Simulation summary

Calculations on Ru5Rh [C2/m, no. 12] (under biaxial strain of -2.4% in the (001) plane) with r2SCAN meta-GGA yield a distance from rhodium to the furthest atom in its first coordination sphere of 2.733 Å and a (001) out-of-plane strain of 1.872 %.